DFT results

With DFT-PBEsol, we obtain for ordered In0.25Ga0.5Al0.25Sb in I-42m a compression modulus of 50 GPa.

With r2SCAN+rVV10, we obtain for MgBr2 in P-3m1 a compression modulus of 21 GPa.